PrFe4P12 [#204]; MS2; stiffness matrix element C33: 342 GPa; stiffness matrix element C44: 122 GPa; stiffness matrix element C66: 122 GPa